[r2SCAN] Cs2CdSnO4 (space group I-4): net moment per formula unit = 0.00 μB
[r2SCAN+rVV10] double perovskite NaCa2IO6: net moment per formula unit = 0.00 μB
[r2SCAN+rVV10] CsTa9Mo6N18 (space group P-62m): net moment per formula unit = 0.00 μB
[PBEsol] Cr3WSb4 (space group P2/m) (remark: another spin order may be lower): net moment per formula unit = 8.06 μB
[r2SCAN+rVV10] In2TeS2 (space group Cm): net moment per formula unit = 0.00 μB
[r2SCAN+rVV10] RbNaTiSe3 (space group C2/c): net moment per formula unit = 0.00 μB
[r2SCAN+rVV10] RbZnBi (space group P63/mmc): net moment per formula unit = 0.00 μB
[r2SCAN] Y3Ru4Zn7 (space group Immm): net moment per formula unit = 0.00 μB
[rSCAN] Cu4Mn2SiGeS8 (space group Pm) (remark: another spin order may be lower): net moment per formula unit = 10.00 μB
[r2SCAN+rVV10] Cd2ZnBe7Te10 (space group C2): net moment per formula unit = 0.00 μB
[r2SCAN+rVV10] Mn2CoSi (space group F-43m): net moment per formula unit = 8.52 μB
[r2SCAN] SrAlSi (space group P-6m2): net moment per formula unit = 0.00 μB
[PBEsol] antiperovskite Er3InN (remark: 4f moments left out): net moment per formula unit = 0.00 μB
[HSE06] MgMnAu2 (space group Fm-3m): net moment per formula unit = 4.61 μB
[r2SCAN] Ba2CoNiSe4 (space group P4mm) (remark: another spin order may be lower): net moment per formula unit = 2.35 μB
[r2SCAN] Sc8AuGa2 (space group C2/m): net moment per formula unit = 0.00 μB
[r2SCAN] LiBe4H3(BH4)6 (space group P-4): net moment per formula unit = 0.00 μB
[r2SCAN] Y2Ni3IrGe4 (space group P-4m2): net moment per formula unit = 0.00 μB
[r2SCAN+U] Fe2OBr4 (space group C2/m): net moment per formula unit = 0.00 μB
[PBEsol] SrZnH4 (space group P21/m): net moment per formula unit = 0.00 μB
[r2SCAN+rVV10] BaAg2 (space group P6/mmm): net moment per formula unit = 0.00 μB
[r2SCAN+rVV10] K2ZnO2 (space group Ibam): net moment per formula unit = 0.00 μB
[r2SCAN] Sr16YSc31O64 (space group Cm): net moment per formula unit = 0.00 μB
[r2SCAN+U] Ba7Fe(BO3)6 (space group R-3): net moment per formula unit = 4.00 μB
[r2SCAN] Ni2Te3O8 (space group C2/c): net moment per formula unit = 0.00 μB
[r2SCAN0] BaHf7AsO16 (space group P1) (remark: the magnetic order is undecided): net moment per formula unit = 1.0 μB
[r2SCAN] Ni16CdGe15 (space group Pm): net moment per formula unit = 0.00 μB
[r2SCAN] NiRu2Ir3 (space group C2/m): net moment per formula unit = 0.00 μB
[WC] Os2Co3Ge (space group P-3m1) (remark: another spin order may be lower): net moment per formula unit = 1.54 μB
[r2SCAN] Li2MnGeO5 (space group P4/nmm): net moment per formula unit = 0.00 μB
[PBE+U] Gd2Ni7P4 (space group Pmn21) (remark: another spin order may be lower): net moment per formula unit = 14.34 μB
[r2SCAN] Sc5Co4Au (space group P4/mmm): net moment per formula unit = 0.00 μB